When a H interstitial defect in cubic Ca6HfO8 (Fm-3m, cubic) is calculated with DD-RSH-CAM, the transition level above valence band (+1/-1) is 5.57 eV and the transition level below conduction band (+1/-1) is 2.21 eV.
We ran r²SCAN with HSE06 band edges on V on Sn's site in Er3CuSnS7 (P63) (remark: 4f levels left out) and found that its transition level above valence band (+1/0) is 0.87 eV, its transition level below conduction band (+1/0) is 1.62 eV, its transition level above valence band (0/-1) is 1.23 eV, its transition level below conduction band (0/-1) is 1.26 eV, its transition level above valence band (-1/-3) is 2.26 eV and its transition level below conduction band (-1/-3) is 0.22 eV.
When a La dopant on a Ba site in hexagonal perovskite Ba3MgSb2O9 (2b site (0, 0, 0.25)) is calculated with DD-RSH-CAM, the transition level above valence band (+1/-1) is 5.47 eV and the transition level below conduction band (+1/-1) is 0.98 eV.
When a Te interstitial in rocksalt lead telluride is calculated with r²SCAN+rVV10 with HSE06 band edges (remark: further charges may be stable), the transition level above valence band (+2/0) is 0.19 eV and the transition level below conduction band (+2/0) is 0.96 eV.